First-principles data

formula	symmetry	case	method	remark	surface energy σ [J/m²]
SrAu$_{6}$Si	#166	(10$\bar{1}$0) face, thickness t = 3.9 Å	vdW-DF2	doubtful: it includes the strain energy of another functional's geometry	0.52
YCo$_{2}$B$_{2}$	#139	(103) face, spin-unpolarized	r²SCAN	-	2.23
Zn$_{2}$GaPN$_{4}$	#82	(102) face	r²SCAN	-	2.12
TaMo4Si3	I4/mcm	(301) surface	r²SCAN	-	2.50
BaMgAg	#129	(100) face, thickness t = 4.7 Å	HSE	doubtful: it includes the strain energy of another functional's geometry	0.49
SnGeTe$_{3}$	#46	(010) face, thickness t = 6.3 Å	r²SCAN	doubtful: it includes the strain energy of another functional's geometry	0.06
wurtzite ZnS	P63mc	(21-30) surface	r²SCAN	-	0.51
Sn$_{3}$Se$_{4}$	#12	(001) face, thickness t = 12.4 Å	HISS	doubtful: it includes the strain energy of another functional's geometry	0.21
ZrTi$_{2}$C	#65	(100) face	r²SCAN	-	1.86
LuHf2Os6	R-3m	(01-12) surface	r²SCAN	-	2.77
Sc11Ru4	Fm-3m	(110) surface	r²SCAN	-	1.58
ThTi7O16	P1	(01-1) surface	r²SCAN	-	0.96
LiMg$_{4}$Cd$_{2}$Ga	#140	(411) face	r²SCAN	-	0.69
LaY$_{4}$Au$_{5}$	#123	(110) face, thickness t = 10.0 Å	GGA-PBEsol	-	1.03
niobium dioxide	#12	(20$\bar{1}$) face, terminated by O over Nb and O	r²SCAN	-	1.57
Fe$_{4}$Ni$_{15}$Rh	#123	(101) face	r²SCAN	-	2.67